DFT results

Ru3RhAl4 (space group I4/mmm); r²SCAN; unit cell volume (16 atoms) 211.6 Å³; volume per atom 13.22 Å³
Ta10Nb (space group C2/m); r²SCAN; unit cell volume (22 atoms) 397.1 Å³; volume per atom 18.05 Å³
Sr2ScPt7P3 (space group I-4m2); r²SCAN; unit cell volume (26 atoms) 460.5 Å³; volume per atom 17.71 Å³
Sr2NdN2Cl (space group P-3m1); vdW-DF-cx; unit cell volume 121.6 Å³; number of formula units Z 1
antiperovskite Sc3InN; PET-OMAD-S (machine-learned potential); unit cell volume (5 atoms) 86.04 Å³
W2NiCu (space group P1); r²SCAN; unit cell volume 1021 Å³; number of formula units Z 19
K6Na(AsF6)7 (space group P-3); r²SCAN+rVV10; unit cell volume 913.9 Å³; number of formula units Z 1
Li4Mg2PbSn (space group R-3m); SevenNet-l3i5 (machine-learned potential); unit cell volume (hexagonal axes, Z = 3) 460.3 Å³
chalcopyrite copper indium ditelluride; PET-OMat-S (machine-learned potential); unit cell volume 498.7 Å³; number of formula units Z 4; volume per atom 31.17 Å³
Ba2SrZnS4 (space group P2/m); MACE-MPA-0 (machine-learned potential); unit cell volume 225.0 Å³; number of atoms in the cell 8
ScGaN2 (space group P3m1); r²SCAN+D3(BJ); unit cell volume 51.00 Å³; number of formula units Z 1; volume per atom 12.75 Å³
BaInTeI (space group R3m); r²SCAN+rVV10; unit cell volume (hexagonal axes, 12 atoms) 519.1 Å³
Ca16Bi31AsO64 (space group Cm); r²SCAN+rVV10; unit cell volume (Z = 2) 3783 Å³
vanadium(IV) carbide (space group P-6m2); WC; unit cell volume 18.28 Å³; number of atoms in the cell 2
Al2PAs (space group Pmn21); GGA-PBEsol; unit cell volume 173.1 Å³; number of formula units Z 2; volume per atom 21.64 Å³
LiSrAs (space group P4/nmm); r²SCAN; unit cell volume (Z = 2) 140.0 Å³; volume per atom 23.34 Å³